{"compound": "Ba₂V₂O₇", "space_group": "P1̄, no. 2", "system": "600 K", "method": "r2SCAN", "50% quantile of the κL-weighted phonon frequency distribution [cm⁻¹]": 39, "90% quantile of the κL-weighted phonon frequency distribution [cm⁻¹]": 114}
{"compound": "AgCd₂GaTe₄", "space_group": "I4̄2m, no. 121", "system": "300 K", "method": "r²SCAN+rVV10", "50% quantile of the κL-weighted phonon frequency distribution [cm⁻¹]": 21, "90% quantile of the κL-weighted phonon frequency distribution [cm⁻¹]": 61}
{"compound": "NaMnO₂", "space_group": "Pmmn, no. 59", "system": "300 K", "method": "r²SCAN+U", "50% quantile of the κL-weighted phonon frequency distribution [cm⁻¹]": 136, "90% quantile of the κL-weighted phonon frequency distribution [cm⁻¹]": 354}
{"compound": "24R-SiC", "space_group": "R3m, no. 160", "system": "600 K", "method": "r2SCAN", "50% quantile of the κL-weighted phonon frequency distribution [cm⁻¹]": 197, "90% quantile of the κL-weighted phonon frequency distribution [cm⁻¹]": 396}